Ba6RhPtAg (P-31c, trigonal) / r2SCAN / total DOS at the Fermi energy calculated with SOC 0.56 per eV per atom
c-BN(001)/NbIr3 interface / r2SCAN with HSE06 band edges (remark: this method failed its lab check) / barrier height ΦBn 3.65 eV / barrier height ΦBp 2.13 eV
Mn2Co4SiGe (P4/mmm, tetragonal), -2% equibiaxial strain in (001) / r2SCAN / cell volume per atom 11.0 Å³ per atom
YSc3S6 (P2_1/m, monoclinic), calculated at 300 K / r2SCAN / wavenumber below which vibrational modes carry 50% of the heat current 68 1/cm / wavenumber below which vibrational modes carry 90% of the heat current 189 1/cm
SrCuO2 (Cmcm), at 600 K / r2SCAN / median speed of heat-carrying phonons along the lowest-κ direction 2.0 km/s / median lifetime of phonons carrying heat along the worst-conducting direction 3.9 ps
DyAuIn (P-62m, hexagonal) / r2SCAN / mean Dy Bader volume 17.2 Å^3 / mean Au Bader volume 27.9 Å^3 / mean In Bader volume 22.6 Å^3
Sr2Ag2PAs (P-6m2, hexagonal), at a pressure of 2 GPa / HSE06 (remark: without LO-TO splitting) / highest Γ-point phonon frequency 233 1/cm
Sr2Ca2Mg2As3P (Cm) / HISS / conduction-band effective mass 0.33 m_0
SrYBiSe4 (P2/m, monoclinic) / r2SCAN+rVV10 / formation energy per atom -1.61 eV atom⁻¹
Hf2SnPtSe8 (P2/m, monoclinic), +1.2% [100] uniaxial strain / r2SCAN+D3(BJ) / density of states within about 0.4 eV of the Fermi energy 0.216 states/eV per atom / strain energy Es 0.798 meV per atom / uniaxial stress (tension positive) 0.948 GPa
orthorhombic SiSe2 / r2SCAN+rVV10 / αa (300 K) -12.7 ×10⁻⁶ K⁻¹ / axial thermal expansivity (1/b)(db/dT) at 300 K 97.0 ×10⁻⁶ K⁻¹ / αc(300 K) 5.5 ×10⁻⁶ K⁻¹
MgCdCoAs2O8 (P1, triclinic), +1.6% equibiaxial strain in (001) / MACE-MPA-0 (machine-learned potential) / strain energy Es 2.970 meV per atom / mean in-plane normal stress in the tension-positive convention 2.191 GPa
SrCo2In5 (Immm, orthorhombic) / r2SCAN / magnitude of the Co quadrupole coupling constant 30.5 MHz / Co NQR frequency ν_NQR (highest line) 6.16 MHz
CaIn2O4 (Fd-3m) / r2SCAN / ⟨q_Bader⟩(Ca) 1.59 e / ⟨q_Bader⟩(In) 1.92 e / ⟨q_Bader⟩(O) -1.36 e
ordered Nb0.8Ta0.2C (I4/m, tetragonal), lattice parameters set to Hf4TaC5 values / HISS / density of states within about 0.2 eV of the Fermi energy 0.306 states/eV per atom
BaCaMgTe3 (Cmcm, orthorhombic), free holes / HSE06 with spin–orbit coupling / Seebeck coefficient at 300 K and a carrier concentration of 1e+18 cm⁻³ 428 μV/K / Seebeck coefficient at 300 K and a carrier concentration of 1e+19 cm⁻³ 241 μV/K / Seebeck coefficient at 300 K and a carrier concentration of 1e+20 cm⁻³ 111 μV/K / Seebeck coefficient at 300 K and a carrier concentration of 1e+21 cm⁻³ 36 μV/K
KHF2 (R-3m, rhombohedral) / SCAN+rVV10 / formation energy per atom -2.43 eV atom⁻¹; vs lab value: KHF2 (I4/mcm): formation enthalpy = -927.7 kJ/mol, or -2.404 eV/atom (298.15 K)
InGa3ScAlN6 (R3, rhombohedral) / PBEsol / directional harmonic mean hole mass ⟨1/mh*⟩⁻¹ 0.546 m_0 / mixing energy relative to InGa3Al2N6 and InGa3Sc2N6 in the R3 structure 1.357 meV per atom
CrGe (P213), +1.5% biaxial strain in the (001) plane / MACE-MPA-0 (machine-learned potential) / cell volume per atom 14.0 Å³ per atom
CrVW2O8 (Cmmm, orthorhombic) / r2SCAN+U and HSE06 (remark: has imaginary modes) / ε∞ 5.86 / index of refraction 2.42 / optical anisotropy Δn 0.205 / R (below Eg) 0.173 / electronic polarizability volume 19.1 Å³ per formula unit / highest LO frequency of the IR-active modes 832 1/cm
Ba4SrGa5Sn (P-6m2, hexagonal) / r2SCAN / computed energy gap including spin-orbit interaction 0.00 eV
Tl2MnBr4Cl2 (I4/mmm, tetragonal) / r2SCAN+U+rVV10 shifted to the HSE06 gap / ordinary refractive index at 589 nm 3.39 / refractive index along the c axis at 589 nm 2.70
C7H9FO3 (P2_12_12_1, orthorhombic) / r2SCAN+rVV10 / dNN(H–O) 0.99 Å / dNN(C–H) 1.08 Å / dNN(C–O) 1.23 Å / nearest-neighbour spacing d(C–C) 1.35 Å / dNN(C–F) 1.39 Å
Ti2PSn (P63/mmc) / LDA / bulk elastic modulus 124 GPa